DFT results

Compound  Space group  System  Method  Remark  Result  measured
monoclinic BaPdPuS3  P21/m, #11  -  r²SCAN  -  largest spin moment within a sphere 4.28 μB  -
monoclinic GeHfSe6  C2/m, #12  -  r2SCAN+rVV10  -  formation energy -0.59 eV per atom  -
orthorhombic CsF5MnOTi  Imma, #74  -  r2SCAN+U  -  electron effective mass 1.90 electron masses  -
C12H9Br2IN2Zn  P-1  -  r2SCAN+rVV10  -  volume 13.0 Å³ per atom  -
amorphous Al0.58B0.25La0.17O0.782N0.479  -  -  r²SCAN  a learned potential made the glass  static dielectric constant 11.388  -
orthorhombic O3PbZr  -  -  r²SCAN  -  hole mass (along c) 0.68 m_e; hole mass (along b) 0.86 m_e; hole mass (along a) 1.2 m_e  -
cubic AlMo2W  Fm-3m, #225  -  HSE  -  lowest optical phonon at the zone centre (negative if imaginary) 158.7 cm⁻¹  -
tetragonal AlO6SbZr  P42nm, #102  (111) surface plane, terminated by O over Sb and, on the other side, terminated by AlO2 over O and Zr  r²SCAN  -  mean surface energy 1.69 J/m²; mean tensile surface stress averaged over directions 1.6 N/m  -
tetragonal Al3FeMnZn  I4/mmm, #139  -  PET-OMat-S (machine-learned potential)  doubtful: it relaxed to a cell whose proportions differ from the given one's by over 8%  lowest optical phonon at the zone centre (negative if imaginary) 100.6 cm⁻¹  -
tetragonal AgF5K2  P4/mmm, #123  -  PET-MAD-S 1.6 (machine-learned potential)  -  bulk modulus 24 GPa  -
fluorite-type CoSi2  Fm-3m  -  BLYP  -  formation energy -0.22 eV per atom  formation enthalpy = -24.6 kcal/mol (298 K)
LuCu2O4  C2/c  (11-1) surface, ending in O over LuO, from the bulk band edges  r²SCAN  -  surface electron affinity 4.78 eV  -
tetragonal CuFeSe2  P-42m, #111  -  HSE  -  spin moment of Fe 3.65 μB  -
orthorhombic Pd2RhSc6  Immm, #71  -  r²SCAN  -  magnetisation 0.019 T; spin polarisation at Fermi level 6 %  -
Rb2K2F5  Cmce  -  r²SCAN  -  electrons per atom (filled shells, Rb 4p) 6.0; band centre from the Fermi level (filled shells, Rb 4p) -7.41 eV; electrons per atom (filled shells, K 3p) 6.0; band centre from the Fermi level (filled shells, K 3p) -9.75 eV; electrons per atom (filled shells, F 2p) 5.7; band centre from the Fermi level (filled shells, F 2p) -0.91 eV  -
MnP-type AsMo  Pnma, #62  under biaxial strain of -2% in the (001) plane  PBEsol+DMFT  -  largest lasting moment of a d shell in the paramagnet 0.134 μB; largest instantaneous moment of a d shell 1.760 μB; mass enhancement of the quasiparticles 1.139  -